DFT results

Task: estimate the r2SCAN result for Sc₅Ni₂ (space group Ibam).
Answer: EFG tensor eigenvalue Vzz for Ni 5.20 ×10²¹ V/m², quadrupole asymmetry parameter for nickel 0.19, Ni quadrupolar coupling constant CQ (absolute value) 20.4 MHz and highest Ni NQR frequency 10.3 MHz

Task: estimate the r2SCAN+U+rVV10 result for MnGe2Cl6 (space group C2/m).
Answer: conduction-band effective mass 0.67 m0

Q: What does r2SCAN+rVV10 give for Fe₂NbS₃ (space group P2₁/m)?
A: The theoretical electronic band gap is 0.00 eV.

Q: What does r2SCAN + SOC give for holes in Bi2Ti4O11 (space group C2/c)?
A: The maximum power factor divided by relaxation time at 300 K is 9.1 ×10¹⁰ W/(m K² s), the maximum power factor divided by relaxation time at 600 K is 15 ×10¹⁰ W/(m K² s) and the maximum power factor divided by relaxation time at 900 K is 21 ×10¹⁰ W/(m K² s).

Task: estimate the r2SCAN + SOC result for electrons in the conduction band of cubic AlN (space group F4̄3m).
Answer: S at carrier concentration 1e+18 cm⁻³ and T = 600 K -554 μV K⁻¹, S at carrier concentration 1e+19 cm⁻³ and T = 600 K -357 μV K⁻¹, S at carrier concentration 1e+20 cm⁻³ and T = 600 K -172 μV K⁻¹ and S at carrier concentration 1e+21 cm⁻³ and T = 600 K -49 μV K⁻¹

Task: estimate the r2SCAN result for Sr₆RhAu₃ (space group P2₁/c).
Answer: closest Sr–Rh contact distance 2.89 Å and closest Sr–Au contact distance 3.07 Å

Task: estimate the r2SCAN result for Ca2Pd4AuSb3 (space group P-4m2).
Answer: maximum ρλ over the transport axes 23.3 ×10⁻¹⁶ Ω m²

Q: What does r2SCAN give for Pd₂Cu₅Au (space group I4/mmm)?
A: The interband ε2 averaged over 800–2500 nm is 18.

Q: What does r2SCAN+rVV10 give for PtSe₂ (0001) (P3̄m1)/BaMg₂P₂ (0001) (P3̄m1)?
A: The closest atomic contact across the interface is 2.82 Å and the interfacial dipole shift is 0.910 eV.

Q: What does r2SCAN give for CaAuIn₂ (space group Cmcm)?
A: The G is 34.5 GPa, the Young modulus is 87.7 GPa, the Poisson's ratio σ is 0.27, the density is 8.20 g/cm³, the bulk modulus (K) is 63.3 GPa and the universal anisotropy factor AU is 0.54.

Q: What does r2SCAN give for Fe5Ge (space group P-3m1)?
A: The density is 8.16 g/cm³, the E_hull (compound itself excluded from the hull) is 8 meV per atom, the cohesive energy is 4.59 eV per atom and the electronic density of states at the Fermi level N(EF) is 0.60 per eV per atom.

Task: estimate the r2SCAN+rVV10 with HSE06 band edges result for a film of HoAuSn (110) (F4̄3m) on CuInSe₂ (110) (I4̄2d) (remark: 4f levels left out).
Answer: hole barrier from the film into the substrate 0.943 eV and electron barrier from the substrate into the film 0.242 eV

Task: estimate the r2SCAN+rVV10 result for K₃GdCl₆ (space group P2₁/c).
Answer: saturation magnetization 0.27 T

Task: estimate the r2SCAN result for a F dopant on an O site (next to 6 Ba) in Ba₃NiO₄ (space group R3̄c) (1 in 16).
Answer: substitution energy -1.62 eV

Task: estimate the PBEsol result for NiAu₂Si (space group I4/mmm).
Answer: heat of formation 0.05 eV per atom

Task: estimate the r2SCAN result for CaAg₂P₂ (space group I4/mmm).
Answer: EFG tensor eigenvalue Vzz for Ca 0.06 ×10²¹ V/m², quadrupole asymmetry parameter for calcium 0.00, Ca quadrupolar coupling constant CQ (absolute value) 0.061 MHz, highest Ca NQR frequency 0.013 MHz, EFG tensor eigenvalue Vzz for Ag -2.11 ×10²¹ V/m² and quadrupole asymmetry parameter for silver 0.00

Q: What does r2SCAN give for Sc₂Pd₂Zn₃ (space group C2/m)?
A: The spectral extent of optical hyperbolicity is 0.00 eV and the interband ε2 averaged over 800–2500 nm is 41.

Q: What does PET-OMAD-S (machine-learned potential) give for TaZrN (space group P4/nmm)?
A: The B0 is 159 GPa.

Q: What does r2SCAN give for interstitial Br (Brᵢ) diffusion in orthorhombic YF₃ (charge state +1)?
A: The E_mig along [0 1 0] is 1.04 eV and the Em (3D, upper bound) is 1.40 eV.

Task: estimate the r2SCAN result for CaZnN (space group P4/nmm).
Answer: total magnetic moment per atom 0.00 μB per atom

Task: estimate the r2SCAN result for the (001) surface of Mg4(CN2)N2 (space group Pnma) (ending in Mg over N, from the bulk band edges).
Answer: surface electron affinity χ 0.93 eV

Q: What does PBE0 give for the Ta-Mg pair (Ta_Hf–Mg_Hf) in monoclinic HfO₂ (remark: the host may rearrange around Mg_Hf–Ta_Hf(+1))?
A: The ε(+1/-1) − Ev is 1.50 eV.

Q: What does r2SCAN give for SrLaAuSn (space group F4̄3m) (remark: metallic, and in good metals electrons carry most of the heat)?
A: The B/G is 2.04, the speed of longitudinal sound waves is 3.33 km s⁻¹, the vt is 1.82 km s⁻¹, the average elastic wave velocity vm is 2.03 km s⁻¹, the characteristic Debye temperature Θ is 194 K and the minimum lattice thermal conductivity κ_min is 0.40 W/m-K.

Q: What does perturbation theory (r2SCAN) give for Sn₃Te₂Se (space group Pnma) (temperature: 900, bands: hse06, carriers: electrons, doping: 19)?
A: The ε∞ (AMSET input) is 18.8.